Calculated properties

Q: What does r²SCAN give for Au6MgNi (P4/mmm, No. 123)?
A: The Ni-site μ_spin magnitude (incl. SOC) is 0.49 Bohr magnetons and the total spin moment (SOC included) is 0.50 μB per formula unit.

Q: What does r²SCAN give for MnSi3Ta4 (I4/mcm, No. 140)?
A: The Mn-site μ_spin magnitude (incl. SOC) is 2.91 Bohr magnetons.

Q: What does r²SCAN give for CeHf2LiN4 (Cmcm, No. 63)?
A: The Ce-site μ_spin magnitude (incl. SOC) is 0.68 Bohr magnetons and the total spin moment (SOC included) is 0.74 μB per formula unit.

Task: estimate the r²SCAN result for Cu6MnPt2 (C2/m, No. 12).
Answer: Mn-site μ_spin magnitude (incl. SOC) 3.87 Bohr magnetons

Task: estimate the r²SCAN result for AgF9Hg2K3 (P-3m1, No. 164).
Answer: Ag-site μ_spin magnitude (incl. SOC) 0.46 Bohr magnetons

Q: What does r²SCAN+U give for F4NpO2Rb2 (C2/m, No. 12)?
A: The Np-site μ_spin magnitude (incl. SOC) is 0.74 Bohr magnetons and the total spin moment (SOC included) is 0.93 μB per formula unit.

Task: estimate the r²SCAN result for CrIO6Rb (C2, No. 5).
Answer: Cr-site μ_spin magnitude (incl. SOC) 1.62 Bohr magnetons

Task: estimate the r²SCAN+U result for InNi2O6Ta (R3, No. 146).
Answer: Ni-site μ_spin magnitude (incl. SOC) 1.68 Bohr magnetons

Q: What does r²SCAN+rVV10 give for Am2Cl6Tl (P-31m, No. 162)?
A: The Am-site μ_spin magnitude (incl. SOC) is 5.98 Bohr magnetons and the total spin moment (SOC included) is 12.70 μB per formula unit.

Task: estimate the r²SCAN result for As12BiFe4 (Im-3, No. 204).
Answer: Fe-site μ_spin magnitude (incl. SOC) 1.33 Bohr magnetons

Q: What does r²SCAN give for Ni6Pd2Pt (P42/mnm, No. 136)?
A: The Ni-site μ_spin magnitude (incl. SOC) is 0.90 Bohr magnetons, the Pd-site μ_spin magnitude (incl. SOC) is 0.27 Bohr magnetons, the Pt-site μ_spin magnitude (incl. SOC) is 0.31 Bohr magnetons and the total spin moment (SOC included) is 5.75 μB per formula unit.

Q: What does r²SCAN give for InSn2V2 (Cmce, No. 64)?
A: The V-site μ_spin magnitude (incl. SOC) is 1.92 Bohr magnetons.

Q: What does r²SCAN give for Ca2NaO6Os (P21/c, No. 14)?
A: The Os-site μ_spin magnitude (incl. SOC) is 0.39 Bohr magnetons and the total spin moment (SOC included) is 0.93 μB per formula unit.

Q: What does r²SCAN+rVV10 give for K4PaTe8Y3 (R-3m, No. 166)?
A: The Pa-site μ_spin magnitude (incl. SOC) is 1.30 Bohr magnetons.

Q: What does r²SCAN give for Np2S5Sr (P21/c, No. 14)?
A: The Np-site μ_spin magnitude (incl. SOC) is 2.80 Bohr magnetons and the total spin moment (SOC included) is 5.75 μB per formula unit.

Task: estimate the r²SCAN result for AuCoNSr2 (P4/mmm, No. 123).
Answer: Co-site μ_spin magnitude (incl. SOC) 1.30 Bohr magnetons

Q: What does r²SCAN give for CrIr5V2 (Pbam, No. 55)?
A: The Cr-site μ_spin magnitude (incl. SOC) is 2.61 Bohr magnetons.

Q: What does r²SCAN give for CrIrNi2 (P4/mmm, No. 123)?
A: The Cr-site μ_spin magnitude (incl. SOC) is 2.44 Bohr magnetons, the Ni-site μ_spin magnitude (incl. SOC) is 0.34 Bohr magnetons, the Ir-site μ_spin magnitude (incl. SOC) is 0.33 Bohr magnetons and the total spin moment (SOC included) is 1.57 μB per formula unit.

Task: estimate the r²SCAN result for AgCrSe3Sn (Cmcm, No. 63).
Answer: Cr-site μ_spin magnitude (incl. SOC) 2.94 Bohr magnetons

Q: What does r²SCAN+U give for CoLi4O6Pt (C2, No. 5)?
A: The Co-site μ_spin magnitude (incl. SOC) is 1.11 Bohr magnetons and the total spin moment (SOC included) is 1.00 μB per formula unit.

Task: estimate the r²SCAN result for Mn3Pt12Ti (P4/mmm, No. 123).
Answer: Mn-site μ_spin magnitude (incl. SOC) 4.07 Bohr magnetons and total spin moment (SOC included) 13.67 μB per formula unit

Task: estimate the r²SCAN+rVV10 result for Ba2AuUS5 (Cmc21).
Answer: U-site μ_spin magnitude (incl. SOC) 1.31 Bohr magnetons and total spin moment (SOC included) 1.23 μB per formula unit

Task: estimate the r²SCAN+U result for F6MnPu (Fm-3m, No. 225).
Answer: Mn-site μ_spin magnitude (incl. SOC) 4.16 Bohr magnetons, Pu-site μ_spin magnitude (incl. SOC) 3.54 Bohr magnetons and total spin moment (SOC included) 8.85 μB per formula unit

Task: estimate the r²SCAN+rVV10 result for BaCl8Na2Np (P2/m, No. 10).
Answer: Np-site μ_spin magnitude (incl. SOC) 2.72 Bohr magnetons and total spin moment (SOC included) 2.87 μB per formula unit